Computed values

r²SCAN run on Cu₂SrO₄ (I4₁/a), under +3.6% shear between [110] and [001] finished: mean distance to the nearest neighbour = 1.937 Å, shortest distance from Sr to its first shell of neighbours = 2.532 Å, longest distance from Sr to its first shell of neighbours = 2.621 Å
r²SCAN + SOC run on BaB₂O₄ (R3̄c), valence-band holes finished: Seebeck coefficient at 300 K (doping 1e+18 per cm³) = 716 μV/K, Seebeck coefficient at 300 K (doping 1e+19 per cm³) = 518 μV/K, Seebeck coefficient at 300 K (doping 1e+20 per cm³) = 318 μV/K, Seebeck coefficient at 300 K (doping 1e+21 per cm³) = 113 μV/K
r²SCAN+U run on alpha-MoFeO₄ finished: mean Bader charge (Fe) = 1.58 e, mean Bader charge (Mo) = 2.83 e, mean Bader charge (O) = -1.10 e
r²SCAN with HSE06 band edges run on Zn₂OS (I4̄2d), oxygen self-interstitial (Oᵢ), growth conditions giving the lowest defect formation energy finished: formation energy with Fermi level in mid gap = 1.93 eV